1. Co(NH3)3(CN)3 (space group R-3): r2SCAN+rVV10 distance to the convex hull 64 meV per atom, crystal binding energy relative to isolated atoms 4.29 eV/atom, D_calc 1.77 g/cc
2. K2MgH4 (space group I4/mmm): DFT-r2SCAN distance to the convex hull 0.0 meV per atom, crystal binding energy relative to isolated atoms 2.17 eV/atom, D_calc 1.63 g/cc
3. BaYCuS3 (space group Cmcm): DFT-r2SCAN distance to the convex hull 0.0 meV per atom, crystal binding energy relative to isolated atoms 5.14 eV/atom, D_calc 4.61 g/cc
4. ZnFe2F6 (space group P42/mnm): r2SCAN+U distance to the convex hull 4 meV per atom, D_calc 4.48 g/cc
5. LiLa4RhO8 (space group Cmmm): DFT-r2SCAN distance to the convex hull 17 meV per atom, crystal binding energy relative to isolated atoms 6.27 eV/atom, D_calc 6.42 g/cc
6. Na2CaMoF8 (space group Pmmm): r2SCAN+U distance to the convex hull 40 meV per atom, D_calc 3.73 g/cc
7. Rb2B10O14(OH)4·H2O (space group P-1): DFT-r2SCAN distance to the convex hull 0.0 meV per atom, crystal binding energy relative to isolated atoms 5.78 eV/atom, D_calc 2.45 g/cc
8. usovite-type Ba2CaCuFe2F14: r2SCAN+U distance to the convex hull 0.0 meV per atom, D_calc 4.58 g/cc
9. KBiZn4O7 (space group P63mc): DFT-r2SCAN distance to the convex hull 0.0 meV per atom, crystal binding energy relative to isolated atoms 3.75 eV/atom, D_calc 6.02 g/cc, formation energy with SOC -1.488 eV/atom
10. AcHF4 (space group Cmcm): DFT-r2SCAN distance to the convex hull 67 meV per atom, crystal binding energy relative to isolated atoms 5.12 eV/atom, D_calc 5.25 g/cc, formation energy with SOC -3.551 eV/atom
11. PrSc(BO3)2 (space group R-3): DFT-r2SCAN (remark: 4f levels left out) distance to the convex hull 21 meV per atom, D_calc 4.32 g/cc
12. RbPu2S6 (space group Immm): r2SCAN+rVV10 distance to the convex hull 0.0 meV per atom, crystal binding energy relative to isolated atoms 4.54 eV/atom, D_calc 5.64 g/cc, formation energy with SOC -1.578 eV/atom
13. C15H11NO (space group P-1): r2SCAN+rVV10 distance to the convex hull 154 meV per atom, crystal binding energy relative to isolated atoms 5.40 eV/atom, D_calc 1.44 g/cc
14. Rb2NaZrCl6 (space group Fm-3m): r2SCAN+rVV10 distance to the convex hull 37 meV per atom, crystal binding energy relative to isolated atoms 3.88 eV/atom, D_calc 2.95 g/cc
15. MgCd2O3 (space group Cmc21): DFT-r2SCAN distance to the convex hull 85 meV per atom, crystal binding energy relative to isolated atoms 3.81 eV/atom, D_calc 5.64 g/cc
16. SrCa2YRh (space group P4/mmm): DFT-r2SCAN distance to the convex hull 95 meV per atom, crystal binding energy relative to isolated atoms 3.36 eV/atom, D_calc 3.40 g/cc
17. Rb2CaSn2Se4 (space group C2/m): r2SCAN+rVV10 distance to the convex hull 17 meV per atom, crystal binding energy relative to isolated atoms 3.63 eV/atom, D_calc 4.52 g/cc, formation energy with SOC -1.223 eV/atom
18. CsSeCN (space group Pnma): r2SCAN+rVV10 distance to the convex hull 125 meV per atom, crystal binding energy relative to isolated atoms 4.47 eV/atom, D_calc 3.66 g/cc
19. YCuSnSeS2 (space group Cmcm): DFT-r2SCAN distance to the convex hull 81 meV per atom, crystal binding energy relative to isolated atoms 4.43 eV/atom, D_calc 5.11 g/cc, formation energy with SOC -1.136 eV/atom
20. K2NpBr4Cl2 (space group C2/m): r2SCAN+U distance to the convex hull 16 meV per atom, D_calc 3.77 g/cc
21. Cs2CaTe2 (space group Ibam): r2SCAN+rVV10 distance to the convex hull 46 meV per atom, crystal binding energy relative to isolated atoms 3.24 eV/atom, D_calc 3.80 g/cc, formation energy with SOC -1.479 eV/atom
22. Rb3LiMg2Cl8 (space group P-3m1): r2SCAN+rVV10 distance to the convex hull 60 meV per atom, crystal binding energy relative to isolated atoms 3.53 eV/atom, D_calc 2.52 g/cc
23. CdZnTiO4 (space group Cmcm): DFT-r2SCAN distance to the convex hull 83 meV per atom, crystal binding energy relative to isolated atoms 4.86 eV/atom, D_calc 5.35 g/cc
24. C9H9BrCuN5 (space group P-1): r2SCAN+rVV10 distance to the convex hull 279 meV per atom, crystal binding energy relative to isolated atoms 4.77 eV/atom, D_calc 2.10 g/cc
25. C18H4F10N2O (space group P1): r2SCAN+rVV10 distance to the convex hull 379 meV per atom, crystal binding energy relative to isolated atoms 5.35 eV/atom, D_calc 1.96 g/cc
26. AgBiTeSe (space group P63mc): r2SCAN+rVV10 distance to the convex hull 42 meV per atom, crystal binding energy relative to isolated atoms 2.96 eV/atom, D_calc 7.27 g/cc, formation energy with SOC -0.169 eV/atom
27. Sr2SnS4 (space group Ama2): r2SCAN+rVV10 distance to the convex hull 20 meV per atom, crystal binding energy relative to isolated atoms 4.46 eV/atom, D_calc 3.75 g/cc, formation energy with SOC -1.647 eV/atom [experimental value: Sr2SnS4 (orthorhombic): density 3.66 g/cm³ (alternative orthorhombic cell, X-ray density)]
28. Bi2OS2 (space group Ibam): r2SCAN+rVV10 distance to the convex hull 78 meV per atom, crystal binding energy relative to isolated atoms 3.53 eV/atom, D_calc 7.64 g/cc, formation energy with SOC -0.558 eV/atom
29. AcNiPuS4 (space group P-1): DFT-r2SCAN distance to the convex hull 70 meV per atom, crystal binding energy relative to isolated atoms 5.08 eV/atom, D_calc 6.99 g/cc, formation energy with SOC -1.751 eV/atom
30. Y2CBr2 (space group R-3m): r2SCAN+rVV10 distance to the convex hull 0.0 meV per atom, crystal binding energy relative to isolated atoms 5.43 eV/atom, D_calc 4.92 g/cc
31. Ba2SiSe2S2 (space group P21/m): r2SCAN+rVV10 distance to the convex hull 0.0 meV per atom, crystal binding energy relative to isolated atoms 4.81 eV/atom, D_calc 4.39 g/cc
32. KCuFeCl5 (space group C2/c): r2SCAN+U+rVV10 distance to the convex hull 49 meV per atom, D_calc 2.85 g/cc